Q: What does BEEF-vdW give for Ba1 In2 La2 S7 (space group Pbam, orthorhombic)?
A: The calculated min. direct gap is 1.42 eV.

Q: What does r²SCAN shifted to the HSE06 gap give for Ag1 O4 Te1 (space group P1̄, triclinic)?
A: The calculated excess of the optical onset over the energy gap is 0.23 eV and the absorption threshold for vertical transitions at α = 10 μm⁻¹ is 1.99 eV.

Q: What does PET-MAD-S 1.6 (machine-learned potential) give for Ca1 Cu1 Si3 (space group I4mm, tetragonal)?
A: The minimum optical phonon frequency ω_min at the Γ point (imaginary modes negative) is 128.6 1/cm.

Task: estimate the r²SCAN, against HSE06's band edges result for a Hg_Ga center in As1 Ga1.
Answer: acceptor transition level relative to the valence band maximum 0.17 eV and deepest defect level measured from the nearest band edge 0.17 eV